Q: What does PBEsol give for trigonal BaSbBiO<sub>6</sub> (P312)?
A: The lowest q = 0 optical phonon frequency ν<sub>opt</sub> (minus sign if imaginary) is 87.42 cm^-1, the mean high-frequency relative permittivity is 4.000, the long-wavelength refractive index n<sub>∞</sub> averaged over polarisation directions is 2.000 and the Δn (n<sub>e</sub> − n<sub>o</sub>) is -0.262.

Task: estimate the Stillinger-Weber (force field) result for monoclinic ordered Hg<sub>0.5</sub>Zn<sub>0.5</sub>Se (Cm) (at p = 1 GPa).
Answer: lowest q = 0 optical phonon frequency ν<sub>opt</sub> (minus sign if imaginary) 50.59 cm^-1

Q: What does PBEsol give for tetragonal SnAg<sub>2</sub>MgSe<sub>4</sub> (I-42m) (ε<sub>biax</sub> = +0.5% in the (100) plane)?
A: The lowest q = 0 optical phonon frequency ν<sub>opt</sub> (minus sign if imaginary) is 30.35 cm^-1.

Q: What does PBEsol give for monoclinic Ag<sub>2</sub>CaBa<sub>2</sub>S<sub>4</sub> (C2/m)?
A: The lowest q = 0 optical phonon frequency ν<sub>opt</sub> (minus sign if imaginary) is 52.81 cm^-1.

Task: estimate the HSE06 result for trigonal RhZnTlI<sub>6</sub> (P312) (keeping the TlCdRhI<sub>6</sub> lattice).
Answer: lowest q = 0 optical phonon frequency ν<sub>opt</sub> (minus sign if imaginary) 16.07 cm^-1

Q: What does r2SCAN+D4 give for Cs2Ba2AsSb (P4mm) (at 1 GPa)?
A: The lowest q = 0 optical phonon frequency ν<sub>opt</sub> (minus sign if imaginary) is 26.44 cm^-1, the mean high-frequency relative permittivity is 6.099 and the long-wavelength refractive index n<sub>∞</sub> averaged over polarisation directions is 2.470.

Task: estimate the PET-OMat-S (machine-learned potential) result for trigonal ordered Nb<sub>0.5</sub>Ta<sub>0.5</sub>Al<sub>5</sub> (P312).
Answer: lowest q = 0 optical phonon frequency ν<sub>opt</sub> (minus sign if imaginary) 127.2 cm^-1

Q: What does PBEsol give for trigonal Al<sub>3</sub>PAs<sub>2</sub> (P3m1) (uniaxially strained by +2% along [1-100])?
A: The lowest q = 0 optical phonon frequency ν<sub>opt</sub> (minus sign if imaginary) is 64.41 cm^-1, the mean phonon thermal conductivity κ<sub>ph</sub> at a temperature of 300 K is 45.37 W/m·K, the in-plane (⊥ c) lattice thermal conductivity at room temperature is 50.56 W/m·K, the c-axis κ<sub>lat</sub> at room temperature is 34.98 W/m·K and the average κ<sub>L</sub> at room temperature (isotopically pure) is 45.37 W/m·K.

Q: What does PET-OMat-S (machine-learned potential) give for tetragonal Mo<sub>3</sub>Ru<sub>3</sub>N<sub>4</sub> (P4mm)?
A: The lowest q = 0 optical phonon frequency ν<sub>opt</sub> (minus sign if imaginary) is -100.4 cm^-1.

Q: What does PET-OMat-S (machine-learned potential) give for tetragonal AgNiHf (I4mm)?
A: The lowest q = 0 optical phonon frequency ν<sub>opt</sub> (minus sign if imaginary) is 133.3 cm^-1.

Task: estimate the SevenNet-0 (machine-learned potential) result for tetragonal YBa<sub>2</sub>O<sub>3</sub>F (P4/nmm).
Answer: lowest q = 0 optical phonon frequency ν<sub>opt</sub> (minus sign if imaginary) -36.51 cm^-1

Q: What does optB88-vdW give for monoclinic MoHfS<sub>4</sub> (Pm)?
A: The lowest q = 0 optical phonon frequency ν<sub>opt</sub> (minus sign if imaginary) is 98.24 cm^-1.